Computed values

At the r²SCAN with HSE06 band edges level, the point defect N$_\text{O}$ in β-PtO$_2$ (Pnnm) (chemical potential limit: equilibrium with host decomposition phases) shows a formation energy with the Fermi level at midgap of 2.42 eV.
At the r²SCAN with HSE06 band edges level, N vacancy in Sr2VN3 (C2/c) (site 8f at 0.22 0.34 0.37, in the growth that favours it most) (remark: further charges may be stable) shows a formation energy with the Fermi level at midgap of -0.04 eV.
At the r²SCAN with HSE06 band edges level, the point defect Mg$_\text{i}$ in rhombohedral MgSnO$_3$ (R3c) (under the most favorable growth conditions for the defect) (remark: further charges may be stable) shows a formation energy with the Fermi level at midgap of 0.07 eV.
According to r²SCAN with HSE06 band edges, the point defect Co$_\text{V}$ in monoclinic V$_2$O$_3$(SeO$_4$)$_2$ (C2/c) (chemical potential limit: equilibrium with host decomposition phases) has a formation energy with the Fermi level at midgap of 1.36 eV.
According to r²SCAN with HSE06 band edges, the point defect Ti$_\text{Ta}$ in ferroelectric LiTaO$_3$ (R3c) (under the most favorable growth conditions for the defect) has a formation energy with the Fermi level at midgap of 0.32 eV.
At the r²SCAN with HSE06 band edges level, the point defect Pr$_\text{Sr}$ in tetragonal Sr$_2$MgMoO$_6$ (under the most favorable growth conditions for the defect) (remark: further charges may be stable; Its formation energy is below zero at every Fermi level, so either the crystal takes up this defect in bulk, or a competing phase that would limit it isn't listed) shows a formation energy with the Fermi level at midgap of -1.36 eV.
At the r²SCAN with HSE06 band edges level, the point defect Al$_\text{Ge}$ in tetragonal ordered Ge$_{0.5}$Si$_{0.5}$S$_2$ (I$\bar{4}$) (under the most favorable growth conditions for the defect) (remark: further charges may be stable) shows a formation energy with the Fermi level at midgap of 0.23 eV.
At the r²SCAN with HSE06 band edges level, the point defect Y$_\text{Zr}$ in ordered Hf$_{0.5}$Zr$_{0.5}$O$_2$ (P2$_1$) (under the most favorable growth conditions for the defect) shows a formation energy with the Fermi level at midgap of -0.32 eV.
At the r²SCAN+rVV10 with HSE06 band edges level, Re on W's site in WSeS (P-6m2) (site 1d at 1/3 2/3 0.5, in the growth that favours it most) shows a formation energy with the Fermi level at midgap of 0.32 eV.
According to r²SCAN+rVV10 with HSE06 band edges, the point defect F$_\text{Te}$ in rhombohedral ordered GeTe$_{0.5}$Se$_{0.5}$ (R3m) (under the most favorable growth conditions for the defect) has a formation energy with the Fermi level at midgap of 0.84 eV.
At the r²SCAN with HSE06 band edges level, the point defect N$_\text{O}$ in perovskite BiInO$_3$ (Pna2$_1$) (Wyckoff position 4a at (0.05, 0.61, 0.46), chemical potentials most favourable to the defect) shows a formation energy with the Fermi level at midgap of 2.53 eV.
At the r²SCAN+rVV10 with HSE06 band edges level, H vacancy in CH10AlFN2O6P2 (Cmcm) (site 8f at 0 0.52 0.63, in equilibrium with the phases into which the crystal would decompose) shows a formation energy with the Fermi level at midgap of 1.57 eV.